According to LDA, Mg2O6ScTa (Fm-3m) has a cell volume V of 488.2 Å³ and a number of atoms in the cell of 40.
According to PET-MAD-S 1.6 (machine-learned potential), CuInSSe (Pmm2) has a cell volume V of 91.34 Å³ and a number of atoms in the cell of 4.
According to r²SCAN, YGeNO2 (I212121) has a cell volume V of 217.1 Å³ and a number of formula units Z of 4.
At the r²SCAN level, ReSn4 (I4/mmm) shows a cell volume V (Z = 2) of 249.5 Å³.
According to r²SCAN, Dy2OS2 (Pnma) has a cell volume V of 396.6 Å³ and a number of atoms in the cell of 20.
According to SevenNet-l3i5 (machine-learned potential), BrCl5Cs2Os (I4mm) has a cell volume V (18 atoms) of 610.0 Å³ and a volume per atom of 33.89 Å³.
According to SevenNet-0 (machine-learned potential), Br3LiSn (P21/m) has a cell volume V (Z = 2) of 343.9 Å³ and a volume per atom of 34.39 Å³.
According to r²SCAN, pyrargyrite (Ag3S3Sb) (R3c) has a cell volume V (hexagonal axes) of 957.2 Å³ and a number of formula units Z of 6.